Computed values

Crystal  Space group  Method  Result
EuMg2As2  P-3m1  r2SCAN meta-GGA  m(Eu) 6.86 Bohr magnetons; m(As) -0.03 Bohr magnetons
Ce2AgO2Se2  P-4m2  r2SCAN meta-GGA  m(Ce) 0.54 Bohr magnetons; m(Se) -0.04 Bohr magnetons
Ni9Ga2S2  I-4m2, tetragonal  r2SCAN meta-GGA  m(S) 0.03 Bohr magnetons
Ti3SeBr4Cl3  P3, trigonal  r2SCAN+U+rVV10  m(Ti) 0.84 Bohr magnetons
K2PaU2Se6  C2/m  r2SCAN+rVV10  m(Pa) 1.09 Bohr magnetons; m(U) 2.59 Bohr magnetons
C10H24CoN2O16S2  P-1, triclinic  r2SCAN+U+rVV10  m(Co) 2.62 Bohr magnetons
Li4Pu3HfS8  R-3m  r2SCAN meta-GGA  m(Pu) 4.85 Bohr magnetons; m(Hf) 0.12 Bohr magnetons